DFT results

Compound & Symmetry & Theory & Result \\
\hline
NaBe$_{4}$As$_{3}$ & P4/mmm, no. 123 & DFT-r2SCAN & unit cell volume (Z = 1) 131.0 Å³ \\
HfNi$_{2}$Sn$_{2}$ & P4/nmm, no. 129 & DFT-r2SCAN & unit cell volume 180.0 Å³; number of atoms in the cell 10 \\
Sr$_{8}$Cr$_{7}$O$_{28}$(SO$_{4}$) & P1, no. 1 & DFT-r2SCAN & unit cell volume 681.6 Å³; number of atoms in the cell 48 \\
Hf$_{2}$CCd & R3m, no. 160 & MACE-MPA-0 (machine-learned potential) & unit cell volume (hexagonal axes) 212.3 Å³; number of formula units Z 3 \\